First-principles data

Fe1 Hf1 Sc2 (Pnma)
functional: r²SCAN
N(E<sub>F</sub>): 0.74 per eV per atom

Cu2 Sn5 Yb4 (Pmmn)
functional: r²SCAN
N(E<sub>F</sub>): 1.01 per eV per atom

Ga2 Pt1 Sr2 (C2/m)
functional: r²SCAN
N(E<sub>F</sub>): 0.62 per eV per atom

Ni1 Rh2 Ta2 (Cmc2<sub>1</sub>)
functional: r²SCAN
N(E<sub>F</sub>): 0.44 per eV per atom

Fr1 Sb1 Te3 Zn1 (Cmcm)
functional: r²SCAN+rVV10
N(E<sub>F</sub>): 0.021 per eV per atom

MoPdPt (Pmmm)
functional: r²SCAN
N(E<sub>F</sub>): 0.61 per eV per atom

Pt3 Ru2 V3 (Immm)
functional: r²SCAN
N(E<sub>F</sub>): 0.80 per eV per atom

ordered SrIn<sub>0.25</sub>Ga<sub>0.75</sub> (Pmm2)
functional: r²SCAN
N(E<sub>F</sub>): 0.72 per eV per atom